{"compound": "LaAl2SiSn", "space_group": "P3m1, #156", "method": "r2SCAN+SOC", "volume of the unit cell [Å³]": 122.3, "number of formula units Z": 1, "volume per atom [Å³]": 24.46}
{"compound": "ZrSnO3", "space_group": "R-3", "method": "r2SCANh", "volume of the unit cell (hexagonal axes, 30 atoms) [Å³]": 546.0, "volume per atom [Å³]": 18.20}
{"compound": "delafossite CuLaO2", "space_group": "R-3m, #166", "method": "PET-OMat-S (machine-learned potential)", "volume of the unit cell (hexagonal axes, Z = 3) [Å³]": 219.3}
{"compound": "RuSnCa2O6", "space_group": "P2_1/c, #14", "method": "r2SCAN", "volume of the unit cell [Å³]": 238.8, "number of formula units Z": 2}
{"compound": "fluorite-type TiH2", "method": "r2SCAN", "volume of the unit cell [Å³]": 85.73, "number of formula units Z": 4}
{"compound": "In2Pu", "space_group": "Fd-3m, #227", "method": "r2SCAN", "volume of the unit cell [Å³]": 612.0, "number of formula units Z": 8, "volume per atom [Å³]": 25.50}
{"compound": "CaHgSn", "space_group": "P63/mmc", "method": "r2SCAN", "remark": "doubtful: it relaxed to a cell whose proportions differ from the given one's by over 8%", "volume of the unit cell (6 atoms) [Å³]": 165.0}
{"compound": "Al9Ru16Ta7", "space_group": "Fm-3m, #225", "method": "r2SCAN", "volume of the unit cell [Å³]": 1841, "number of formula units Z": 4, "volume per atom [Å³]": 14.38}
{"compound": "BiSr2O2", "space_group": "I4/mmm, #139", "method": "r2SCAN", "volume of the unit cell [Å³]": 236.0, "number of atoms in the cell": 10}
{"compound": "cubic perovskite FeSrO3", "space_group": "Pm-3m, #221", "method": "r2SCAN", "volume of the unit cell [Å³]": 56.05, "number of atoms in the cell": 5, "volume per atom [Å³]": 11.21}
{"compound": "InZnLaSc", "space_group": "F-43m, #216", "method": "r2SCAN", "volume of the unit cell (16 atoms) [Å³]": 399.7}
{"compound": "Pt9Sc8Ca2", "space_group": "P4/mmm, #123", "method": "r2SCAN", "volume of the unit cell (19 atoms) [Å³]": 365.8}
{"compound": "CuIn4GaO8", "space_group": "F-43m", "method": "r2SCAN", "volume of the unit cell (56 atoms) [Å³]": 716.1}
{"compound": "Cu3Ca", "space_group": "R-3m, #166", "method": "r2SCAN", "volume of the unit cell (hexagonal axes, 36 atoms) [Å³]": 569.2}
{"compound": "Ga2AuPt3Mg4", "space_group": "C2, #5", "method": "WC", "volume of the unit cell (20 atoms) [Å³]": 356.4}
{"compound": "SrBa15O4F24", "space_group": "Cm, #8", "method": "PBE0", "volume of the unit cell [Å³]": 1875, "number of formula units Z": 2}
{"compound": "ordered Hf0.5Zr0.5O2", "space_group": "P-4m2, #115", "method": "AM05", "volume of the unit cell (6 atoms) [Å³]": 66.36}
{"compound": "InPdSb", "space_group": "Fmmm, #69", "method": "PBEsol", "volume of the unit cell [Å³]": 494.5, "number of atoms in the cell": 24}
{"compound": "In2CaTe4", "space_group": "I-4, #82", "method": "AM05", "volume of the unit cell [Å³]": 494.9, "number of atoms in the cell": 14, "volume per atom [Å³]": 35.35}
{"compound": "TlSbSTe", "space_group": "Pmm2, #25", "method": "rVV10", "volume of the unit cell (Z = 3) [Å³]": 355.9}
{"compound": "KZnMoF6", "space_group": "P4/nmm", "method": "r2SCAN", "volume of the unit cell (Z = 2) [Å³]": 272.9}
{"compound": "Sb4Se5S", "space_group": "P-3m1, #164", "method": "r2SCAN+rVV10", "volume of the unit cell [Å³]": 267.5, "number of formula units Z": 1}
{"compound": "ordered Sn0.5Ge0.5Se0.5Te0.5", "space_group": "R3m, #160", "method": "MACE-MPA-0 (machine-learned potential)", "volume of the unit cell (hexagonal axes) [Å³]": 343.5, "number of atoms in the cell": 12}
{"compound": "NiPd", "space_group": "R-3m, #166", "method": "MACE-MPA-0 (machine-learned potential)", "volume of the unit cell (hexagonal axes) [Å³]": 80.32, "number of formula units Z": 3, "volume per atom [Å³]": 13.39}
{"compound": "Ge3TaC", "space_group": "Pm-3m, #221", "method": "HISS", "volume of the unit cell [Å³]": 74.18, "number of atoms in the cell": 5}
{"compound": "GaAl4B7N12", "space_group": "P3m1, #156", "method": "PBEsol", "volume of the unit cell (Z = 1) [Å³]": 187.5}
{"compound": "PdHf", "space_group": "P4/nmm, #129", "method": "r2SCAN", "volume of the unit cell (Z = 2) [Å³]": 72.66, "volume per atom [Å³]": 18.16}
{"compound": "Sc2BaTe4", "space_group": "Pnma, #62", "method": "r2SCAN+rVV10", "volume of the unit cell (Z = 4) [Å³]": 895.2}
{"compound": "ZnSnSb2", "space_group": "I-42d", "method": "r2SCAN", "volume of the unit cell [Å³]": 505.3, "number of formula units Z": 4, "volume per atom [Å³]": 31.58}
{"compound": "ZrMn6GaGe5", "space_group": "P-6m2", "method": "r2SCAN", "volume of the unit cell [Å³]": 184.6, "number of atoms in the cell": 13}
{"compound": "Fe6Sr4SbO12", "space_group": "Fmm2, #42", "method": "PBE+U", "volume of the unit cell (92 atoms) [Å³]": 1916, "volume per atom [Å³]": 20.83}
{"compound": "rock-salt CaS", "space_group": "Fm-3m", "method": "PBEsol", "volume of the unit cell (8 atoms) [Å³]": 179.3}